First-principles data

crystal & symmetry & system & theory & remark & result \\
\hline
4H-CSi & P6$_3$mc & boron–magnesium complex ($\mathrm{B_{Si}}$–$\mathrm{Mg_{Si}}$) & hybrid DFT (HSE06) & B_Si–Mg_Si can rearrange into a lower defect & trap level E$_t$ − E$_v$ (1+/0) 0.31 eV; trap depth E$_c$ − E$_t$ (1+/0) 2.83 eV; trap level E$_t$ − E$_v$ (0/1-) 0.66 eV; trap depth E$_c$ − E$_t$ (0/1-) 2.48 eV; trap level E$_t$ − E$_v$ (1-/2-) 1.05 eV; trap depth E$_c$ − E$_t$ (1-/2-) 2.09 eV \\
orthorhombic-I O$_2$Zr & Pbca & substitutional chlorine impurity at the oxygen site, 8c (0.13, 0.71, 0.37) & r2SCAN with HSE06 band edges & further charges may be stable & photoluminescence linewidth at 300 K for recombination of a valence-band hole with the defect in charge state 0 0.57 eV \\
IrCu & Pm-3m & - & PBEsol+DMFT & - & largest paramagnetic-state d-shell local moment at long times 0.037 μ_B; max. instantaneous d moment 0.484 μ_B; quasiparticle mass enhancement 1.011 \\
Co$_4$Fe$_3$Ge$_2$ & P$\bar{3}$m1 & - & DFT (PBEsol) & - & spin-resolved e-ph coupling parameter λ (minority spin) 0.34; minority-spin transport electron-phonon coupling constant 0.30 \\